First-principles data

- rhombohedral CdMgO₂ (R3̄m): r2SCAN cell volume (hexagonal axes) 134.2 Å³, number of formula units Z 3
- orthorhombic SnLaGe (Cmcm): r2SCAN cell volume 330.6 Å³, number of atoms in the cell 12
- rhombohedral LiGeF₃ (R3m): MS1 cell volume (hexagonal axes) 211.0 Å³, number of formula units Z 3
- YIn3O6 (Pc): PBEsol cell volume (20 atoms) 253.9 Å³
- HfZr3O8 (Amm2): PET-OMAD-S+D3(BJ) (machine-learned potential) cell volume 259.5 Å³, number of atoms in the cell 24, volume per atom 10.81 Å³
- Sr3NiO4 (C2/m): r2SCAN+U cell volume 475.2 Å³, number of atoms in the cell 32
- inverse spinel magnesium gallium oxide (Imma): PET-OMAD-S+D3(BJ) (machine-learned potential) cell volume 280.3 Å³, number of formula units Z 4
- tetragonal SrTiO₃ (strontium titanium trioxide) (P4mm): PET-MAD-S 1.6 (machine-learned potential) cell volume 59.67 Å³, number of atoms in the cell 5